Simulation summary

With DFT (r2SCAN), we obtain for Hf3InN (Cmcm) a magnetic moment of 0.00 μB per atom. With r²SCAN+rVV10, we obtain for Ag2VF8 (C2/m) a magnetic moment of 0.09 μB per atom. Calculations on BiIrO6Sc (P21/c) with r²SCAN+rVV10 yield a magnetic moment of 0.00 μB per atom. Calculations on In3Sc2Ti (Cmmm) with DFT (r2SCAN) yield a magnetic moment of 0.12 μB per atom. With hybrid DFT (HSE06), we obtain for Ba3Fe2O9Sr (P-3m1) a magnetic moment of 0.00 μB per atom. With vdW-DF-C09, we obtain for Fe2MnNi5 (Cmmm) a magnetic moment of 1.36 μB per atom. Calculations on Au2EuLa (P21/m) with DFT (r2SCAN) yield a magnetic moment of 0.00 μB per atom. With hybrid DFT (HSE06), we obtain for AsCuIn2Te2 (I-4m2) a magnetic moment of 0.00 μB per atom.